First-principles data

Within r2SCAN+SOC, conduction electrons in MoTe₂ (#187) (remark: The undoped crystal's own electrons and holes change the coefficient by 10 μV/K or more up to 10¹⁹ per cm³ at 900 K, and the second set's often at heavier doping and lower temperature too. Those values hang on the gap, and on giving electrons and holes the same relaxation time. r2SCAN usually makes a gap too narrow. HSE06 gives these bands a gap of 1.17 eV) is found to have a Seebeck coefficient (1e+18 cm⁻³ doping, 600 K) of -721 μV K⁻¹, a Seebeck coefficient (1e+19 cm⁻³ doping, 600 K) of -525 μV K⁻¹, a Seebeck coefficient (1e+20 cm⁻³ doping, 600 K) of -328 μV K⁻¹ and a Seebeck coefficient (1e+21 cm⁻³ doping, 600 K) of -145 μV K⁻¹.
Holes in the valence band of Sb₃AsS₆ (#26) was studied in HSE06+SOC, where its Seebeck coefficient (1e+18 cm⁻³ doping, 600 K) equals 695 μV K⁻¹, its Seebeck coefficient (1e+19 cm⁻³ doping, 600 K) equals 497 μV K⁻¹, its Seebeck coefficient (1e+20 cm⁻³ doping, 600 K) equals 300 μV K⁻¹ and its Seebeck coefficient (1e+21 cm⁻³ doping, 600 K) equals 116 μV K⁻¹.
Holes in the valence band of inverse spinel Zn₂SnO₄ (#74) was studied in HSE06+SOC, where its Seebeck coefficient (1e+18 cm⁻³ doping, 600 K) equals 774 μV K⁻¹, its Seebeck coefficient (1e+19 cm⁻³ doping, 600 K) equals 576 μV K⁻¹, its Seebeck coefficient (1e+20 cm⁻³ doping, 600 K) equals 377 μV K⁻¹ and its Seebeck coefficient (1e+21 cm⁻³ doping, 600 K) equals 173 μV K⁻¹.
Within r2SCAN+SOC, holes in the valence band of KC₃O₅N₄H (#2) (remark: The holes are so heavy that they may hop rather than move in bands, which the calculation assumes) is found to have a Seebeck coefficient (1e+18 cm⁻³ doping, 600 K) of 820 μV K⁻¹, a Seebeck coefficient (1e+19 cm⁻³ doping, 600 K) of 621 μV K⁻¹, a Seebeck coefficient (1e+20 cm⁻³ doping, 600 K) of 423 μV K⁻¹ and a Seebeck coefficient (1e+21 cm⁻³ doping, 600 K) of 223 μV K⁻¹.
Within HSE06+SOC, electrons in Cu3PO4 (P-3m1) is found to have a Seebeck coefficient (1e+18 cm⁻³ doping, 600 K) of -621 μV K⁻¹, a Seebeck coefficient (1e+19 cm⁻³ doping, 600 K) of -423 μV K⁻¹, a Seebeck coefficient (1e+20 cm⁻³ doping, 600 K) of -230 μV K⁻¹ and a Seebeck coefficient (1e+21 cm⁻³ doping, 600 K) of -60 μV K⁻¹.
Holes in the valence band of B-Ta₂O₅ (#15) was studied in r2SCAN+SOC, where its Seebeck coefficient (1e+18 cm⁻³ doping, 600 K) equals 769 μV K⁻¹, its Seebeck coefficient (1e+19 cm⁻³ doping, 600 K) equals 571 μV K⁻¹, its Seebeck coefficient (1e+20 cm⁻³ doping, 600 K) equals 373 μV K⁻¹ and its Seebeck coefficient (1e+21 cm⁻³ doping, 600 K) equals 181 μV K⁻¹.
Holes in Cs2AgNbS4 (Fddd) was studied in HSE06+SOC, where its Seebeck coefficient (1e+18 cm⁻³ doping, 600 K) equals 751 μV K⁻¹, its Seebeck coefficient (1e+19 cm⁻³ doping, 600 K) equals 552 μV K⁻¹, its Seebeck coefficient (1e+20 cm⁻³ doping, 600 K) equals 354 μV K⁻¹ and its Seebeck coefficient (1e+21 cm⁻³ doping, 600 K) equals 159 μV K⁻¹.
Within r2SCAN+SOC, holes in the valence band of GaSbO₄ (#65) is found to have a Seebeck coefficient (1e+18 cm⁻³ doping, 600 K) of 637 μV K⁻¹, a Seebeck coefficient (1e+19 cm⁻³ doping, 600 K) of 439 μV K⁻¹, a Seebeck coefficient (1e+20 cm⁻³ doping, 600 K) of 248 μV K⁻¹ and a Seebeck coefficient (1e+21 cm⁻³ doping, 600 K) of 97 μV K⁻¹.
Within r2SCAN+SOC, conduction electrons in Cu₂MgGeTe₄ (#121) (remark: The undoped crystal's own electrons and holes change the coefficient by 10 μV/K or more up to 10¹⁸ per cm³ at 300 K, up to 10¹⁹ at 600 K and up to 10²⁰ at 900 K, and the second set's often at heavier doping and lower temperature too. Those values hang on the gap, and on giving electrons and holes the same relaxation time. r2SCAN usually makes a gap too narrow. HSE06 gives these bands a gap of 0.71 eV) is found to have a Seebeck coefficient (1e+18 cm⁻³ doping, 600 K) of -66 μV K⁻¹, a Seebeck coefficient (1e+19 cm⁻³ doping, 600 K) of -239 μV K⁻¹, a Seebeck coefficient (1e+20 cm⁻³ doping, 600 K) of -154 μV K⁻¹ and a Seebeck coefficient (1e+21 cm⁻³ doping, 600 K) of -68 μV K⁻¹.
Within HSE06+SOC, conduction electrons in ordered Mg₀.₂₅Zn₀.₇₅S (#6) is found to have a Seebeck coefficient (1e+18 cm⁻³ doping, 600 K) of -388 μV K⁻¹, a Seebeck coefficient (1e+19 cm⁻³ doping, 600 K) of -199 μV K⁻¹ and a Seebeck coefficient (1e+20 cm⁻³ doping, 600 K) of -64 μV K⁻¹.
Holes in Ba3GeO5 (I4/mcm) was studied in r2SCAN+SOC, where its Seebeck coefficient (1e+18 cm⁻³ doping, 600 K) equals 801 μV K⁻¹, its Seebeck coefficient (1e+19 cm⁻³ doping, 600 K) equals 603 μV K⁻¹, its Seebeck coefficient (1e+20 cm⁻³ doping, 600 K) equals 404 μV K⁻¹ and its Seebeck coefficient (1e+21 cm⁻³ doping, 600 K) equals 206 μV K⁻¹.
Conduction electrons in Ca₄Nb₂O₉ (#14) was studied in HSE06+SOC, where its Seebeck coefficient (1e+18 cm⁻³ doping, 600 K) equals -690 μV K⁻¹, its Seebeck coefficient (1e+19 cm⁻³ doping, 600 K) equals -492 μV K⁻¹, its Seebeck coefficient (1e+20 cm⁻³ doping, 600 K) equals -300 μV K⁻¹ and its Seebeck coefficient (1e+21 cm⁻³ doping, 600 K) equals -130 μV K⁻¹.
Conduction electrons in Lu₃TlC (#221) was studied in HSE06+SOC, where its Seebeck coefficient (1e+18 cm⁻³ doping, 600 K) equals -54 μV K⁻¹, its Seebeck coefficient (1e+19 cm⁻³ doping, 600 K) equals -58 μV K⁻¹, its Seebeck coefficient (1e+20 cm⁻³ doping, 600 K) equals -79 μV K⁻¹ and its Seebeck coefficient (1e+21 cm⁻³ doping, 600 K) equals -43 μV K⁻¹.
Within HSE06+SOC, holes in the valence band of BaMg(SO₄)₂ (#148) (remark: The holes are so heavy that they may hop rather than move in bands, which the calculation assumes) is found to have a Seebeck coefficient (1e+18 cm⁻³ doping, 600 K) of 819 μV K⁻¹, a Seebeck coefficient (1e+19 cm⁻³ doping, 600 K) of 620 μV K⁻¹, a Seebeck coefficient (1e+20 cm⁻³ doping, 600 K) of 423 μV K⁻¹ and a Seebeck coefficient (1e+21 cm⁻³ doping, 600 K) of 230 μV K⁻¹.
Conduction electrons in InOF (#70) was studied in r2SCAN+SOC, where its Seebeck coefficient (1e+18 cm⁻³ doping, 600 K) equals -413 μV K⁻¹, its Seebeck coefficient (1e+19 cm⁻³ doping, 600 K) equals -222 μV K⁻¹ and its Seebeck coefficient (1e+20 cm⁻³ doping, 600 K) equals -75 μV K⁻¹.
Within HSE06+SOC, holes in the valence band of YMgGa (#189) is found to have a Seebeck coefficient (1e+18 cm⁻³ doping, 600 K) of -22 μV K⁻¹, a Seebeck coefficient (1e+19 cm⁻³ doping, 600 K) of -22 μV K⁻¹, a Seebeck coefficient (1e+20 cm⁻³ doping, 600 K) of -20 μV K⁻¹ and a Seebeck coefficient (1e+21 cm⁻³ doping, 600 K) of 39 μV K⁻¹.